First-principles data

Task: estimate the DFT-r2SCAN result for Cs$_4$Hf$_3$O$_9$ [P$\bar{1}$, no. 2].
Answer: unit cell volume (Z = 2) 659.8 Å³

Task: estimate the DFT-PBEsol result for La$_2$S$_2$Te [I4/mmm, no. 139].
Answer: unit cell volume (10 atoms) 289.7 Å³

Task: estimate the DFT-r2SCAN result for ordered Cs$_{0.5}$Rb$_{1.5}$Se [P$\bar{4}$m2, no. 115].
Answer: unit cell volume 271.8 Å³ and number of atoms in the cell 6

Task: estimate the PET-OMat-S (machine-learned potential) result for gallium [Im$\bar{3}$m, no. 229].
Answer: unit cell volume (2 atoms) 38.66 Å³ and volume per atom 19.33 Å³

Task: estimate the vdW-DF-cx result for ordered Cd$_{0.5}$Zn$_{0.5}$S [Cm, no. 8].
Answer: unit cell volume (16 atoms) 359.0 Å³ and volume per atom 22.44 Å³

Q: What does DFT-r2SCAN give for CoMnGe [Pnma, no. 62]?
A: The unit cell volume (Z = 4) is 155.8 Å³ and the volume per atom is 12.99 Å³.

Q: What does MACE-MPA-0 (machine-learned potential) give for Fe3Co2Pd [Cmmm] (remark: doubtful: it relaxed to a cell whose proportions differ from the given one's by over 8%)?
A: The unit cell volume (Z = 2) is 150.0 Å³.

Task: estimate the DFT-r2SCAN result for SnCuSb$_2$ [I$\bar{4}$2d, no. 122].
Answer: unit cell volume (Z = 4) 472.4 Å³

Task: estimate the DFT-HSE06 result for Nb$_3$TaTi$_2$ [Cmmm, no. 65].
Answer: unit cell volume 211.7 Å³ and number of formula units Z 2

Task: estimate the DFT-r2SCAN result for LaO$_4$ [Pcca, no. 54].
Answer: unit cell volume (20 atoms) 286.0 Å³

Task: estimate the DFT-PBEsol result for Ga4As3Bi [Pmm2].
Answer: unit cell volume 197.6 Å³ and number of atoms in the cell 8

Q: What does DFT-PBEsol give for NbTiCa$_2$O$_6$ [P4/mmm, no. 123]?
A: The unit cell volume (Z = 1) is 120.4 Å³.